With vdW-DF3-opt1, we obtain for AlSCl (space group R3m) a cell volume (hexagonal axes) of 205.1 Å³ and a number of atoms in the cell of 9.

With HSE06 hybrid DFT, we obtain for MgGa2SnN4 (space group Pmm2) a cell volume V (8 atoms) of 100.8 Å³ and a volume per atom of 12.60 Å³.

Calculations on Ge2Se3 (space group R-3m) with vdW-DF-cx yield a unit cell volume (hexagonal axes) of 326.1 Å³, a number of atoms in the cell of 15 and a volume per atom of 21.74 Å³.

With r2SCAN+rVV10, we obtain for HfSiS (space group P4/nmm) a unit cell volume (6 atoms) of 99.00 Å³ and a volume per atom of 16.50 Å³.

With rVV10, we obtain for Ni3TeO6 (space group R3) a unit cell volume (hexagonal axes) of 324.3 Å³ and a number of formula units Z of 3.

Calculations on Rb7Pb7O9(BO3) (space group R3) with r2SCAN meta-GGA yield a conventional cell volume (hexagonal axes) of 1933 Å³, a number of atoms in the cell of 81 and a volume per atom of 23.87 Å³.

With r2SCAN meta-GGA, we obtain for BiVO4 (space group P4/nbm) a conventional cell volume of 151.2 Å³ and a number of atoms in the cell of 12.

With EAM (force field), we obtain for CoPd2 (space group Immm) a unit-cell volume (Z = 2) of 82.20 Å³.